{"formula": "MnPd2Cu5", "sg": "Pbam, #55", "xc": "r2SCAN meta-GGA", "maximum sphere-projected spin moment [Bohr magnetons]": 4.03, "average spin splitting within 1 eV below the valence band maximum [eV]": 0.037, "splitting between spin-up and spin-down bands averaged over the bottom 1 eV of empty states [eV]": 0.077, "E(best non-AM order) − E(best AM order) [meV per magnetic atom]": 13}
{"formula": "AgAsO2", "sg": "P2_1, #4", "xc": "AFQMC on the volume (against r2SCAN)", "AFQMC volume correction [%]": 0.3}